YbAu2Si2 (I4/mmm, no. 139) | r2SCAN | density of states at the Fermi energy including spin-orbit interaction 0.60 per eV per atom
Cs3Ag2PbBr9 (P-3m1, no. 164) | r2SCAN+rVV10 | density of states at the Fermi energy including spin-orbit interaction 0.34 per eV per atom
Sr2Ca6IrAu (Fm-3m, no. 225) | r2SCAN | density of states at the Fermi energy including spin-orbit interaction 0.65 per eV per atom
Sc5HfRh4 (P4/mmm, no. 123) | r2SCAN | density of states at the Fermi energy including spin-orbit interaction 0.52 per eV per atom | E_coh (SOC) 5.53 eV atom⁻¹
Sc6ZnBi2 (P-62m) | r2SCAN | density of states at the Fermi energy including spin-orbit interaction 0.48 per eV per atom
HfCrGe (Pnma, no. 62) | r2SCAN | density of states at the Fermi energy including spin-orbit interaction 0.56 per eV per atom
HfZrSi (P-62m, no. 189) | r2SCAN | density of states at the Fermi energy including spin-orbit interaction 0.42 per eV per atom | E_coh (SOC) 6.21 eV atom⁻¹
Ba8Rh2Au3 (C2/m, no. 12) | r2SCAN | density of states at the Fermi energy including spin-orbit interaction 0.60 per eV per atom
Mg3Au3Zn2 (Immm, no. 71) | r2SCAN | density of states at the Fermi energy including spin-orbit interaction 0.28 per eV per atom
SrHfPt (P4/nmm) | r2SCAN | density of states at the Fermi energy including spin-orbit interaction 0.84 per eV per atom
RhPtZnIn (Pmmm, no. 47) | r2SCAN | density of states at the Fermi energy including spin-orbit interaction 0.25 per eV per atom
La4GeSbSe2 (P2/m, no. 10) | r2SCAN+rVV10 | density of states at the Fermi energy including spin-orbit interaction 0.29 per eV per atom
Y3Pt4Si4 (Immm, no. 71) | r2SCAN | density of states at the Fermi energy including spin-orbit interaction 0.31 per eV per atom | E_coh (SOC) 5.83 eV atom⁻¹
CoSnGe (F-43m, no. 216) | r2SCAN | density of states at the Fermi energy including spin-orbit interaction 0.48 per eV per atom
LaRh2Sn (P63/mmc, no. 194) | r2SCAN | density of states at the Fermi energy including spin-orbit interaction 0.56 per eV per atom
Sc4IrZnGa2 (R-3m, no. 166) | r2SCAN | density of states at the Fermi energy including spin-orbit interaction 0.42 per eV per atom
FrKPo4 (P4/mmm, no. 123) | r2SCAN+rVV10 | density of states at the Fermi energy including spin-orbit interaction 0.39 per eV per atom
Y3AuIn2 (P4/mmm) | r2SCAN | density of states at the Fermi energy including spin-orbit interaction 0.53 per eV per atom
ScMg2Sn2 (Cmcm, no. 63) | r2SCAN | density of states at the Fermi energy including spin-orbit interaction 0.34 per eV per atom
Mg4In2Sn3 (P-1) | r2SCAN | density of states at the Fermi energy including spin-orbit interaction 0.38 per eV per atom
Hf2Ta2AlC3 (P63/mmc, no. 194) | r2SCAN | density of states at the Fermi energy including spin-orbit interaction 0.31 per eV per atom | E_coh (SOC) 7.53 eV atom⁻¹
Cs2NpIr3O12 (R-3m, no. 166) | r2SCAN | density of states at the Fermi energy including spin-orbit interaction 0.50 per eV per atom
Ti2Pd5Pt (Pbam, no. 55) | r2SCAN | density of states at the Fermi energy including spin-orbit interaction 0.29 per eV per atom
SrY3Ir8 (R3m, no. 160) | r2SCAN | density of states at the Fermi energy including spin-orbit interaction 0.72 per eV per atom